formula, symmetry, system, method, remark, result
PtS, P42/mmc, holes, r²SCAN + SOC, "The undoped crystal's own electrons and holes change the coefficient by 10 μV/K or more up to 10¹⁸ per cm³ at 600 K and up to 10¹⁹ at 900 K, and the second set's often at heavier doping and lower temperature too. Those values, of which some even have their sign reversed, hang on the gap, and on giving electrons and holes the same relaxation time. r2SCAN usually makes a gap too narrow. HSE06 gives these bands a gap of 1.48 eV", S at carrier concentration 1e+18 cm⁻³ and T = 900 K -22 μV/K; S at carrier concentration 1e+19 cm⁻³ and T = 900 K 420 μV/K; S at carrier concentration 1e+20 cm⁻³ and T = 900 K 352 μV/K; S at carrier concentration 1e+21 cm⁻³ and T = 900 K 186 μV/K
ordered Mg₀.₅Hg₀.₂₅Cd₀.₂₅Se, #121, CB electrons, r²SCAN + SOC, -, S at carrier concentration 1e+18 cm⁻³ and T = 900 K -403 μV/K; S at carrier concentration 1e+19 cm⁻³ and T = 900 K -214 μV/K; S at carrier concentration 1e+20 cm⁻³ and T = 900 K -77 μV/K
K3As, P63/mmc, holes, HSE06 + SOC, "The holes are so heavy that they may hop rather than move in bands, which the calculation assumes", S at carrier concentration 1e+18 cm⁻³ and T = 900 K -317 μV/K; S at carrier concentration 1e+19 cm⁻³ and T = 900 K -90 μV/K; S at carrier concentration 1e+20 cm⁻³ and T = 900 K 456 μV/K; S at carrier concentration 1e+21 cm⁻³ and T = 900 K 282 μV/K
gittinsite (CaZrSi₂O₇), -, CB electrons, r²SCAN + SOC, -, S at carrier concentration 1e+18 cm⁻³ and T = 900 K -806 μV/K; S at carrier concentration 1e+19 cm⁻³ and T = 900 K -608 μV/K; S at carrier concentration 1e+20 cm⁻³ and T = 900 K -410 μV/K; S at carrier concentration 1e+21 cm⁻³ and T = 900 K -214 μV/K